Calculated properties

crystal & space group & system & method & result \\
\hline
monoclinic Ba4P2ClBr & P2/m, No. 10 & - & GAM & shear modulus (Hill average) 15.29 GPa; Young's modulus (Hill average) 38.55 GPa; Poisson's ratio (Hill average) 0.261; longitudinal speed of sound in a polycrystal 3.440 km/s; transverse speed of sound in a polycrystal 1.958 km/s \\
tetragonal Y-Ag-Al compound YAg8Al4 & I4/mmm, No. 139 & - & r²SCAN & interband ε2 (3 eV) 13; interband ε2 (5 eV) 5.1 \\
SrxBa1−xO2 (x = 0.371) & I4/mmm, No. 139 & random solid solution & r²SCAN & volume 16 Å³/atom \\
tetragonal Ra2MnGe2O7 & P-42_1m, No. 113 & - & r²SCAN+U & volume 18 Å³/atom \\